Calculated properties

bixbyite In$_2$O$_3$, $\mathrm{Mo_{In}}$-$\mathrm{Ge_{In}}$ associate | PBE0 | transition level above valence band (+4/+3) 1.77 eV